Computed values

Mn₅V₃Hf₄ (space group Amm2)
functional: DFT-r2SCAN
computed band gap with spin-orbit coupling: 0.00 eV

Li2SrAu2Sb2 (space group R-3m)
functional: DFT-HSE06
computed band gap with spin-orbit coupling: 0.00 eV

AlCuAu₂ (space group P4/mmm)
functional: DFT-r2SCAN
computed band gap with spin-orbit coupling: 0.00 eV

ThGeN (space group P2₁/m)
functional: DFT-HSE06
computed band gap with spin-orbit coupling: 0.00 eV

MgAuZn2 (space group Cmcm)
functional: DFT-r2SCAN
computed band gap with spin-orbit coupling: 0.00 eV

CuTl₂LiSe₄ (space group I-4)
functional: r²SCAN+rVV10
computed band gap with spin-orbit coupling: 0.00 eV

Cr₂Te₂IBr (space group Pmm2)
functional: r²SCAN+rVV10
computed band gap with spin-orbit coupling: 0.00 eV

RuAcGeN (space group P4/nmm)
functional: DFT-HSE06
computed band gap with spin-orbit coupling: 0.00 eV

PtSr₂I (space group P2₁/m)
functional: r²SCAN+rVV10
computed band gap with spin-orbit coupling: 0.00 eV

SnGa₃Au₄Ba₂ (space group P-4m2)
functional: DFT-r2SCAN
computed band gap with spin-orbit coupling: 0.00 eV

Sc₆PtSe₅ (space group C2/m)
functional: DFT-HSE06
computed band gap with spin-orbit coupling: 0.00 eV

ZnCa₂Sb (space group Amm2)
functional: r²SCAN+rVV10
computed band gap with spin-orbit coupling: 0.00 eV

SnPd₅Ca₂ (space group I4mm)
functional: DFT-HSE06
computed band gap with spin-orbit coupling: 0.00 eV

MnIr3 (space group Pm-3m)
functional: DFT-r2SCAN
computed band gap with spin-orbit coupling: 0.00 eV

InZnPtRh (space group F-43m)
functional: DFT-r2SCAN
computed band gap with spin-orbit coupling: 0.00 eV

Sn₃SeS₂ (space group Immm)
functional: DFT-HSE06
computed band gap with spin-orbit coupling: 0.17 eV

BiZnAg (space group C2/m)
functional: DFT-HSE06
computed band gap with spin-orbit coupling: 0.00 eV

ZnAuNi (space group Cm)
functional: DFT-r2SCAN
computed band gap with spin-orbit coupling: 0.00 eV

HfAl4C4 (space group P-3m1)
functional: DFT-HSE06
computed band gap with spin-orbit coupling: 0.00 eV

Ta5GaAlSn (space group Fmmm)
functional: DFT-r2SCAN
computed band gap with spin-orbit coupling: 0.00 eV

In₂Mn₃Te₃O₁₈ (space group R32)
functional: DFT-r2SCAN
computed band gap with spin-orbit coupling: 2.10 eV

Zn₅Au₃Ba₂ (space group Ibam)
functional: DFT-r2SCAN
computed band gap with spin-orbit coupling: 0.00 eV

Bi₇PbO₈Cl₈ (space group P4mm)
functional: HSE06+D3
computed band gap with spin-orbit coupling: 1.30 eV
density: 7.93 g/cm³
energy above competing phases: 33 meV/atom

Sn₂InBa₂ (space group C2/m)
functional: DFT-HSE06
computed band gap with spin-orbit coupling: 0.00 eV